Computed values

1. Mg2P2Se6 (R-3), conduction-band electrons: r²SCAN + SOC Seebeck coefficient S at T = 300 K and doping concentration 1e+18 cm⁻³ -594 uV/K, Seebeck coefficient S at T = 300 K and doping concentration 1e+19 cm⁻³ -396 uV/K, Seebeck coefficient S at T = 300 K and doping concentration 1e+20 cm⁻³ -199 uV/K, Seebeck coefficient S at T = 300 K and doping concentration 1e+21 cm⁻³ -58 uV/K
2. CdO (Fm-3m), electrons: r²SCAN + SOC (remark: The undoped crystal's own electrons and holes change the coefficient by 10 μV/K or more up to 10¹⁸ per cm³ at 300 K, up to 10¹⁹ at 600 K and up to 10¹⁹ at 900 K, and the second set's often at heavier doping and lower temperature too. Those values hang on the gap, and on giving electrons and holes the same relaxation time. r2SCAN usually makes a gap too narrow. HSE06 gives these bands a gap of 0.88 eV) Seebeck coefficient S at T = 300 K and doping concentration 1e+18 cm⁻³ -66 uV/K, Seebeck coefficient S at T = 300 K and doping concentration 1e+19 cm⁻³ -85 uV/K, Seebeck coefficient S at T = 300 K and doping concentration 1e+20 cm⁻³ -24 uV/K
3. Zr3Ni4Bi2Sb2 (I-42m), electrons: r²SCAN + SOC (remark: The undoped crystal's own electrons and holes change the coefficient by 10 μV/K or more up to 10¹⁸ per cm³ at 600 K and up to 10¹⁹ at 900 K, and the second set's often at heavier doping and lower temperature too. Those values hang on the gap, and on giving electrons and holes the same relaxation time. HSE06 gives these bands a gap of 0.59 eV) Seebeck coefficient S at T = 300 K and doping concentration 1e+18 cm⁻³ -534 uV/K, Seebeck coefficient S at T = 300 K and doping concentration 1e+19 cm⁻³ -341 uV/K, Seebeck coefficient S at T = 300 K and doping concentration 1e+20 cm⁻³ -175 uV/K, Seebeck coefficient S at T = 300 K and doping concentration 1e+21 cm⁻³ -60 uV/K
4. BaCuTeF (P4/nmm), p-type conduction: r²SCAN + SOC (remark: The undoped crystal's own electrons and holes change the coefficient by 10 μV/K or more up to 10¹⁸ per cm³ at 900 K, and the second set's often at heavier doping and lower temperature too. Those values hang on the gap, and on giving electrons and holes the same relaxation time. r2SCAN usually makes a gap too narrow. HSE06 gives these bands a gap of 1.72 eV) Seebeck coefficient S at T = 300 K and doping concentration 1e+18 cm⁻³ 495 uV/K, Seebeck coefficient S at T = 300 K and doping concentration 1e+19 cm⁻³ 297 uV/K, Seebeck coefficient S at T = 300 K and doping concentration 1e+20 cm⁻³ 112 uV/K, Seebeck coefficient S at T = 300 K and doping concentration 1e+21 cm⁻³ 45 uV/K
5. PtP2S6 (C2), conduction-band electrons: HSE06 + SOC Seebeck coefficient S at T = 300 K and doping concentration 1e+18 cm⁻³ -588 uV/K, Seebeck coefficient S at T = 300 K and doping concentration 1e+19 cm⁻³ -395 uV/K, Seebeck coefficient S at T = 300 K and doping concentration 1e+20 cm⁻³ -232 uV/K, Seebeck coefficient S at T = 300 K and doping concentration 1e+21 cm⁻³ -103 uV/K
6. sulvanite copper niobium sulfide, conduction-band electrons: HSE06 + SOC Seebeck coefficient S at T = 300 K and doping concentration 1e+18 cm⁻³ -614 uV/K, Seebeck coefficient S at T = 300 K and doping concentration 1e+19 cm⁻³ -417 uV/K, Seebeck coefficient S at T = 300 K and doping concentration 1e+20 cm⁻³ -225 uV/K, Seebeck coefficient S at T = 300 K and doping concentration 1e+21 cm⁻³ -76 uV/K
7. AgRhS2 (R-3m), conduction-band electrons: HSE06 + SOC Seebeck coefficient S at T = 300 K and doping concentration 1e+18 cm⁻³ -508 uV/K, Seebeck coefficient S at T = 300 K and doping concentration 1e+19 cm⁻³ -312 uV/K, Seebeck coefficient S at T = 300 K and doping concentration 1e+20 cm⁻³ -135 uV/K, Seebeck coefficient S at T = 300 K and doping concentration 1e+21 cm⁻³ -37 uV/K
8. CsK2Ho(PO4)2 (P-3m1), p-type conduction: HSE06 (remark: The holes are so heavy that they may hop rather than move in bands, which the calculation assumes) Seebeck coefficient S at T = 300 K and doping concentration 1e+18 cm⁻³ 793 uV/K, Seebeck coefficient S at T = 300 K and doping concentration 1e+19 cm⁻³ 594 uV/K, Seebeck coefficient S at T = 300 K and doping concentration 1e+20 cm⁻³ 396 uV/K, Seebeck coefficient S at T = 300 K and doping concentration 1e+21 cm⁻³ 201 uV/K